Compound	Symmetry	Method	Remark	Result
Hf0.58Y0.2Nb0.16Zr0.06O1.98 glass	-	r2SCAN+rVV10	a learned potential made the glass	vibrational entropy at 300 K 2.42 k_B per atom; zero-point energy (ZPE) 67.3 meV atom⁻¹
Cr2FePd9	P4/mmm	DFT-r2SCAN	-	E_hull 6 meV atom⁻¹; E_coh per atom 4.20 eV atom⁻¹; electronic density of states at the Fermi level N(EF) 1.01 per eV per atom; bare electronic specific heat coefficient γ 28.7 mJ/(mol K²); density ρ 10.56 g/cm^3
WF5	C2/c	r2SCAN+U+rVV10	-	phonon entropy at 50 K 25.2 J/(mol K); phonon entropy at 100 K 62.4 J/(mol K); phonon entropy at 200 K 122.4 J/(mol K); phonon entropy at 298 K 168.0 J/(mol K); phonon entropy at 600 K 260.4 J/(mol K); phonon entropy at 1000 K 334.2 J/(mol K)
Ce2CuO2Se2	P42/nmc	DFT-r2SCAN	-	E_hull 0.0 meV atom⁻¹; E_coh per atom 5.76 eV atom⁻¹; electronic density of states at the Fermi level N(EF) 0.91 per eV per atom; bare electronic specific heat coefficient γ 15.05 mJ/(mol K²); density ρ 6.87 g/cm^3
CaGa2Al2	I4/mmm	DFT-r2SCAN	-	heat capacity at constant volume (50 K) 30.5 J/(mol K); heat capacity at constant volume (100 K) 73.0 J/(mol K); heat capacity at constant volume (200 K) 106.5 J/(mol K); heat capacity at constant volume (298 K) 116.0 J/(mol K); heat capacity at constant volume (600 K) 122.5 J/(mol K); heat capacity at constant volume (1000 K) 124.0 J/(mol K)
Co2Cu2Ni3	P-1	PBEsol+DMFT	-	Sommerfeld constant 135.10 mJ/(mol K²)
RbIO2F2	Pca21	DFT-r2SCAN	-	phonon entropy at 50 K 35.4 J/(mol K); phonon entropy at 100 K 81.0 J/(mol K); phonon entropy at 200 K 148.2 J/(mol K); phonon entropy at 298 K 196.2 J/(mol K); phonon entropy at 600 K 290.4 J/(mol K); phonon entropy at 1000 K 364.2 J/(mol K)
Ba2CaPd3O6	Fmmm	DFT-r2SCAN	-	phonon entropy at 50 K 37 J/(mol K); phonon entropy at 100 K 101 J/(mol K); phonon entropy at 200 K 215 J/(mol K); phonon entropy at 298 K 307 J/(mol K); phonon entropy at 600 K 496 J/(mol K); phonon entropy at 1000 K 643 J/(mol K)
ScTiInAl	I4/mmm	PBEsol+DMFT	-	Sommerfeld constant 23.736 mJ/(mol K²)
LiAg2CdCl6	R3	DFT-r2SCAN	-	E_hull 31 meV atom⁻¹; E_coh per atom 2.72 eV atom⁻¹; electronic density of states at the Fermi level N(EF) 0.53 per eV per atom; bare electronic specific heat coefficient γ 12.4 mJ/(mol K²); density ρ 4.02 g/cm^3
Cu4AlSi	Cmcm	DFT-r2SCAN	-	E_hull 81 meV atom⁻¹; E_coh per atom 4.05 eV atom⁻¹; electronic density of states at the Fermi level N(EF) 0.27 per eV per atom; bare electronic specific heat coefficient γ 3.84 mJ/(mol K²); density ρ 6.72 g/cm^3
WNi4	I4/m	PBEsol+DMFT	-	Sommerfeld constant 13.710 mJ/(mol K²)
TaFeB3	Cmcm	DFT-r2SCAN	-	E_hull 37 meV atom⁻¹; E_coh per atom 6.77 eV atom⁻¹; electronic density of states at the Fermi level N(EF) 0.29 per eV per atom; bare electronic specific heat coefficient γ 3.40 mJ/(mol K²); density ρ 10.22 g/cm^3; formation energy with SOC -0.523 eV atom⁻¹
cobaltous sulfide (CoS)	I4/m	PBEsol+DMFT	-	Sommerfeld constant 5.530 mJ/(mol K²)
PuFe2Si2	C2/m	DFT-r2SCAN	-	E_hull 0.0 meV atom⁻¹; E_coh per atom 4.82 eV atom⁻¹; electronic density of states at the Fermi level N(EF) 0.82 per eV per atom; bare electronic specific heat coefficient γ 9.60 mJ/(mol K²); density ρ 8.68 g/cm^3; formation energy with SOC -0.444 eV atom⁻¹
SrRhPdSn2	P4/nmm	DFT-r2SCAN	-	E_hull 0.0 meV atom⁻¹; E_coh per atom 4.30 eV atom⁻¹; electronic density of states at the Fermi level N(EF) 0.39 per eV per atom; bare electronic specific heat coefficient γ 4.60 mJ/(mol K²); density ρ 7.84 g/cm^3; formation energy with SOC -0.721 eV atom⁻¹